Q: What does DFT (r2SCAN) give for Fe-B-Co amorphous alloy (26 at.% B and 12 at.% Co, balance Fe) (remark: a learned potential made the glass; this method failed its lab check)?
A: The vibrational thermal conductivity κ_vib (300 K) is 0.92 W m⁻¹ K⁻¹.